| formula | space group | case | functional | remark | formation enthalpy [eV atom⁻¹] | measured |
|---|---|---|---|---|---|---|
| MgCdZn2O4 (magnesium cadmium zinc oxide) | P3m1 | - | PBEsol+D3(BJ) | doubtful: it includes the strain energy of another functional's geometry | -1.62 | - |
| intermetallic AgCu5 | P2/m | - | MACE-MPA-0 (machine-learned potential) | - | 0.07 | - |
| YMn2O6 (yttrium manganese oxide) | P-31m | - | HSE06 hybrid DFT | - | -2.03 | - |
| NbVMo | Imma | - | r2SCAN meta-GGA | - | -0.08 | - |
| Ba2ScCl7 | P21 | - | r2SCAN+rVV10 | - | -2.81 | - |
| RbMgCrCl6 (rubidium magnesium chromium chloride) | P312 | - | r2SCAN+U+rVV10 | - | -1.86 | - |
| distorted inverse spinel lithium copper vanadate | - | - | r2SCAN+D4 | - | -2.06 | - |
| Li3IBr2 | Cc | - | r2SCAN+rVV10 | - | -1.60 | - |
| LiCu3Br4 | I-42m | - | r2SCAN meta-GGA | - | -0.68 | - |
| Cd2OS | I-42d | - | r2SCAN meta-GGA | - | -0.96 | - |
| MgZn3Te4 | P-43m | - | r2SCAN meta-GGA | - | -0.67 | - |
| Cr0.75Zr0.25N | Fm-3m | random alloy | r2SCAN meta-GGA | - | -1.04 | - |
| Sn2Si5Ge | Pm | - | PET-OMat-S (machine-learned potential) | - | 0.10 | - |
| Ag2S | Ama2 | - | r2SCAN meta-GGA | - | -0.09 | Ag2S (P21/c): formation enthalpy -32.6 kJ/mol, or -0.113 eV/atom |
| intermetallic Ba11Cd8Bi14 | C2/m | - | r2SCAN+rVV10 | - | -0.83 | - |
| NaAuHfO3 (sodium gold hafnium oxide) | C2/m | - | r2SCAN meta-GGA | - | -2.35 | - |
| tetragonal WSi2 | I4/mmm | - | r2SCAN+D4 | - | -0.35 | formation enthalpy -22.2 kcal/mol (298 K) |
| Ba26LuO26N | Fm-3m | - | r2SCAN0 | - | -2.70 | - |
| MnNi9Cu2 | P4/mmm | - | r2SCAN meta-GGA | - | -0.03 | - |
| NaBa4Pu3O12 (sodium barium plutonium oxide) | C2/m | - | r2SCAN meta-GGA | - | -3.09 | - |
| LaMgPd2Zn | I-4m2 | - | r2SCAN meta-GGA | - | -0.68 | - |
| Li3Sr2US6 (lithium strontium uranium sulfide) | C2/m | - | r2SCAN meta-GGA | - | -1.87 | - |
| PdRhSe4 (palladium rhodium selenide) | P2/m | - | r2SCAN+rVV10 | - | -0.41 | - |
| BaInOsO6 (barium indium osmium oxide) | P312 | - | r2SCAN meta-GGA | - | -1.75 | - |
| SrFeF5 (strontium iron fluoride) | C2/c | - | r2SCAN+U | - | -3.32 | - |
| LaMo2O6 (lanthanum molybdenum oxide) | P21 | - | r2SCAN+U | - | -2.53 | - |
| Ca3CoNb2O9 (calcium cobalt niobium oxide) | P21/c | - | r2SCAN meta-GGA | - | -2.96 | - |
| CoPd2Se4 (cobalt palladium selenide) | Imma | - | r2SCAN meta-GGA | - | -0.35 | - |
| YScO3 (yttrium orthoscandate) | Ibca | - | r2SCAN meta-GGA | - | -3.83 | - |
| Zr2Sn3S5Se5 | Cm | sheet, 1 layer | PET-OMat-S (machine-learned potential) | doubtful: it includes the strain energy of another functional's geometry | -0.75 | - |
| Sr2AsBr | R-3m | - | PET-OMAD-S (machine-learned potential) | - | -1.65 | - |
| YCl3 (yttrium trichloride) | C2/m | - | r2SCAN+rVV10 | - | -2.68 | formation enthalpy -234.8 kcal/mol (298 K, solution calorimetry) |